Simulation summary

r2SCAN+rVV10 run on Ta₃Te₂Se₄ [P6̄m2] finished: total spin magnetization with SOC = 1.38 μB per formula unit
DFT (r2SCAN) run on Ba8PtIn2 [C2/m] finished: total spin magnetization with SOC = 1.54 μB per formula unit
DFT (r2SCAN) run on Sc₁₂Ni₅Sb [Immm] finished: total spin magnetization with SOC = 1.50 μB per formula unit
DFT (r2SCAN) run on Ni₉SnGe₂ [P4/mmm] finished: total spin magnetization with SOC = 0.52 μB per formula unit